DFT results

| crystal | symmetry | method | result |
|---|---|---|---|
| C2ZnN2Se2 | P2_1/c | rVV10 | unit cell volume (Z = 2) 272.5 Å³ |
| Sr2Ti2P2OF2 | I4/mmm | DFT-r2SCAN | unit cell volume 307.2 Å³; number of formula units Z 2 |
| Ti4ZnInN2 | P-6m2 | DFT-r2SCAN | unit cell volume (8 atoms) 109.2 Å³; volume per atom 13.65 Å³ |
| TlPuSiS4 | P-1 | r²SCAN+rVV10 | unit cell volume 345.1 Å³; number of atoms in the cell 14; volume per atom 24.65 Å³ |
| zirconium triiodide | Pmmn | DFT-PBE | unit cell volume 773.3 Å³; number of formula units Z 4; volume per atom 48.33 Å³ |
| Au3Ga2Te4 | C2/c | r²SCAN+rVV10 | unit cell volume (36 atoms) 1044 Å³ |
| Ag2Zn5Al | Pbam | SevenNet-0 (machine-learned potential) | unit cell volume (Z = 2) 250.7 Å³; volume per atom 15.67 Å³ |
| TiTeHI | R3m | PET-OMat-S+D3(BJ) (machine-learned potential) | unit cell volume (hexagonal axes, Z = 3) 238.3 Å³; volume per atom 19.86 Å³ |